First-principles data

Ba4SnTe5 (I4)
functional: r2SCAN+rVV10
elastic stiffness constant C11: 72.7 GPa
elastic stiffness constant C12: 17.1 GPa
elastic stiffness constant C13: 8.0 GPa
elastic stiffness constant C33: 73.6 GPa
elastic stiffness constant C44: 9.6 GPa
elastic stiffness constant C66: 20.3 GPa

Sr3Au2Al4 (No. 12)
functional: r2SCAN
elastic stiffness constant C11: 71.9 GPa
elastic stiffness constant C12: 35.9 GPa
elastic stiffness constant C13: 36.1 GPa
elastic stiffness constant C22: 91.4 GPa
elastic stiffness constant C23: 36.0 GPa
elastic stiffness constant C33: 69.5 GPa

Ru4Al3Si (No. 123)
functional: r2SCAN
elastic stiffness constant C11: 400 GPa
elastic stiffness constant C12: 162 GPa
elastic stiffness constant C13: 155 GPa
elastic stiffness constant C33: 384 GPa
elastic stiffness constant C44: 129 GPa
elastic stiffness constant C66: 132 GPa

Ba3ZnIrO6 (No. 15)
functional: r2SCAN
elastic stiffness constant C11: 161 GPa
elastic stiffness constant C12: 75.3 GPa
elastic stiffness constant C13: 78.7 GPa
elastic stiffness constant C22: 177 GPa
elastic stiffness constant C23: 68.1 GPa
elastic stiffness constant C33: 116 GPa

MgBe2P2 (No. 164)
functional: r2SCAN
elastic stiffness constant C11: 208 GPa
elastic stiffness constant C12: 43.8 GPa
elastic stiffness constant C13: 37.5 GPa
elastic stiffness constant C33: 191 GPa
elastic stiffness constant C44: 45.2 GPa
elastic stiffness constant C14: 3.1 GPa

NbFe8Al3 (No. 156)
functional: r2SCAN
elastic stiffness constant C11: 256 GPa
elastic stiffness constant C12: 78.5 GPa
elastic stiffness constant C13: 71.6 GPa
elastic stiffness constant C33: 278 GPa
elastic stiffness constant C44: 58.4 GPa
elastic stiffness constant C14: -1.5 GPa

PbNi(SeO3)2 (Cmc21)
functional: r2SCAN+U and HSE06
elastic stiffness constant C44: 13.9 GPa
elastic stiffness constant C55: 19.7 GPa
elastic stiffness constant C66: 41.8 GPa

La8CuSn2 (C2/m)
functional: r2SCAN
elastic stiffness constant C46: 1.1 GPa